DFT results

r2SCAN meta-GGA run on MnNi15Zn4 [P4/mmm] finished: conventional cell volume = 220.6 Å³, number of formula units Z = 1